{"compound": "orthorhombic Pt2PdPbO6", "space_group": "Cmmm, no. 65", "method": "PBEsol+DMFT", "maximum PM-phase persistent d-shell moment [Bohr magnetons]": 0.080, "maximum instantaneous local moment of a d shell [Bohr magnetons]": 0.865, "quasiparticle mass enhancement": 1.040}
{"compound": "LiNbO3-type TiZnO3", "system": "molybdenum at the titanium position (Mo_Ti), 1 in 8", "method": "PBEsol+DMFT", "maximum PM-phase persistent d-shell moment [Bohr magnetons]": 1.702, "maximum instantaneous local moment of a d shell [Bohr magnetons]": 2.099}